Computed values

With r²SCAN+D3(BJ), we obtain for MoVS3Se (space group Cm) a volume of the conventional unit cell of 435.0 Å³, a number of atoms in the cell of 24 and a volume per atom of 18.13 Å³.
With r²SCAN, we obtain for La2Ga3Si (space group Fmmm) a volume of the conventional unit cell (Z = 8) of 1111 Å³.
With r²SCAN, we obtain for KRh2P2 (space group I4/mmm) a unit cell volume (Z = 2) of 200.2 Å³ and a volume per atom of 20.02 Å³.
Calculations on Mg2ZnCdSe4 (space group I-4) with MACE-MPA-0 (machine-learned potential) yield a unit cell volume of 431.3 Å³ and a number of formula units Z of 2.